Computed values

We ran DFT-r2SCAN on glassy ZnInSnGaOx (Zn:In:Sn:Ga = 30:26:23:21) (remark: a learned potential made the glass) and found that its static relative permittivity is 13.821.
When glassy ZrHfMgTaOx (Zr:Hf:Mg:Ta = 65:14:13:8) is calculated with DFT-r2SCAN (remark: a learned potential made the glass), the static relative permittivity is 22.634.
We ran DFT-r2SCAN on glassy Zn-Sn-O (cation ratio Zn:Sn = 51:49) (remark: a learned potential made the glass) and found that its static relative permittivity is 14.018.
We ran DFT-r2SCAN on glassy Si–As–Se (23 at.% Si, 27 at.% As and 50 at.% Se) (remark: a learned potential made the glass) and found that its static relative permittivity is 7.445.
When glassy Ge–Te–Se (24 at.% Ge, 40 at.% Te and 36 at.% Se) is calculated with r2SCAN+rVV10 (remark: a learned potential made the glass), the static relative permittivity is 19.3.
When glassy Ge–Sb–Se (16 at.% Ge, 24 at.% Sb and 60 at.% Se) is calculated with DFT-r2SCAN (remark: a learned potential made the glass), the static relative permittivity is 17.904.
We ran DFT-r2SCAN on glassy AlTaLaOx (Al:Ta:La = 70:21:9) (remark: a learned potential made the glass) and found that its static relative permittivity is 12.860.
We ran DFT-r2SCAN on amorphous Ta50Hf35Nb15 oxide (remark: a learned potential made the glass) and found that its static relative permittivity is 18.239.
When amorphous Ti66Ga34 oxide is calculated with DFT-r2SCAN (remark: a learned potential made the glass), the static relative permittivity is 23.021.
We ran DFT-r2SCAN on amorphous Ge26Te40Se34 (remark: a learned potential made the glass) and found that its static relative permittivity is 13.876.
We ran DFT-r2SCAN on glassy Sn-Ga-In-O (cation ratio Sn:Ga:In = 46:38:16) (remark: a learned potential made the glass) and found that its static relative permittivity is 13.516.
We ran DFT-r2SCAN on glassy Hf-Al-O-N (cation ratio Hf:Al = 74:26, N/(N+O) = 0.34) (remark: a learned potential made the glass) and found that its static relative permittivity is 21.996.
When glassy SnAlInOx (Sn:Al:In = 53:40:7) is calculated with DFT-r2SCAN (remark: a learned potential made the glass), the static relative permittivity is 13.033.
We ran DFT-r2SCAN on glassy Ge–Si–Se (8 at.% Ge, 34 at.% Si and 58 at.% Se) (remark: a learned potential made the glass) and found that its static relative permittivity is 7.876.
We ran DFT-r2SCAN on amorphous Hf53Al39Ti8 oxide (remark: a learned potential made the glass) and found that its static relative permittivity is 16.313.
When glassy Hf-Y-Zr-O-N (cation ratio Hf:Y:Zr = 35:34:31, N/(N+O) = 0.34) is calculated with DFT-r2SCAN (remark: a learned potential made the glass), the static relative permittivity is 23.087.